r2SCANh predicts that orthorhombic NaLi₂Ba₃SbBi₂ (#44) (remark: doubtful: it includes the strain energy of another functional's geometry) has an energy relative to the Amm2 order of 0.304 meV/atom.